DFT results

We ran DFT-PBE on the (0001) surface of corundum-type In2O3 in R-3c (19.3 Å film) and found that its surface electron affinity is 5.12 eV. In experiments on In2O3 (Ia-3), the surface electron affinity is 4.5 eV.
When MnHgBr4 in R-3m is calculated with r2SCAN+U+rVV10, the density is 5.65 g/cm³ and the energy above competing phases is 15 meV/atom.
When B2 RuV (+1.8% shear, axes [001] and [110]) is calculated with DFT-PBE, the density of states within about 0.2 eV of the Fermi level is 1.643 states/eV per atom, the mean Fermi velocity is 2.937 10⁵ m/s, the energy relative to the unstrained cell is 1.485 meV/atom and the shear stress is 1.929 GPa.
When AlScN2 in P-4m2 (+0.75% equibiaxial strain in (100)) is calculated with DFT-PBEsol, the lattice constant c is 4.683 Å, the density is 3.339 g/cm³, the mean distance to the nearest neighbour is 1.972 Å, the shortest distance from Al to its first shell of neighbours is 1.934 Å, the longest distance from Al to its first shell of neighbours is 1.945 Å and the strain normal to the (100) plane is -0.511 %.
We ran DFT (r2SCAN) on CsCl-type PdZr (spin-unpolarized) and found that its volume is 18.6 Å³/atom.
When the neutral point defect Va_Mo (site 2 of 2) in MoN in P31c (N-rich limit, 48-atom supercell) is calculated with DFT (LDA), the formation energy is -0.14 eV.
We ran the learned potential PET-MAD (on structures that it relaxed and DFT didn't) on cubic Laves phase Be2Ta (ion: Be, by: vacancy) and found that its migration barrier for Be by vacancies, by a learned potential is 1.11 eV and its migration barrier for Be by vacancies in all three directions, by a learned potential is 1.11 eV.
We ran r2SCAN+rVV10 on Bi2CaBaLi2 in P-3m1 and found that its volume is 29.0 Å³/atom.